cubic Mn2CrN4 (space group Fd-3m)
functional: r²SCAN
net moment: 7.95 μB per formula unit

XeO2F2 (space group Fmm2)
functional: r2SCAN+D4
net moment: 0.00 μB per formula unit